Calculated properties

| Crystal | Symmetry | Case | Theory | Remark | Result |
|---|---|---|---|---|---|
| VSnSr$_{2}$O$_{6}$ | P2$_{1}$/c | - | r²SCAN+U shifted to the HSE06 gap | - | refractive index at 589 nm nearly normal to the ab plane 2.10; RI at 589 nm (along b) 2.13; refractive index at 589 nm in a direction 6° from the a axis 2.16 |
| (10$\bar{1}$4) La$_{2}$PN surface | R$\bar{3}$m | - | DFT (r2SCAN) | - | work function Φ 3.37 eV |
| SnCa$_{4}$N$_{4}$ | P$\bar{1}$ | - | DFT (r2SCAN) | - | formation energy per atom -0.89 eV atom⁻¹ |
| CsBaMnS4 | P21/m | - | r²SCAN+SOC | - | magnetic polarization J (spin only) 0.12 T |
| Sr$_{2}$Ba$_{2}$As$_{2}$O | I4/mmm | - | r²SCAN+rVV10 | - | per-atom electron population of the occupied Ba(5p) states 6.0; barium 5p band centre (filled states only, valence band top at zero) -13.27 eV; per-atom electron population of the occupied As(4s) states 1.8; arsenic 4s band centre (filled states only, valence band top at zero) -9.01 eV; per-atom electron population of the occupied As(4p) states 4.9; arsenic 4p band centre (filled states only, valence band top at zero) -1.00 eV |
| SnInScF$_{6}$ | P3 | 2D form, 1L | hybrid DFT (HSE06) | - | calculated band gap 4.93 eV |
| beta-gallium oxide | C2/m | complex of a vacant Ga site and In incorporated on the Ga sublattice | PBE0 | In_Ga–v_Ga can rearrange into a lower defect | transition level ε(0/-) measured from the VBM 1.56 eV; transition level ε(-/2-) measured from the VBM 2.51 eV |
| CaRe6Si4 | P-6m2 | - | DFT (r2SCAN) | - | ρ 12.94 g/cm^3; energy above the convex hull of competing phases 187 meV per atom; cohesive energy (E$_{coh}$) 6.16 eV atom⁻¹; total DOS at the Fermi energy 0.55 per eV per atom |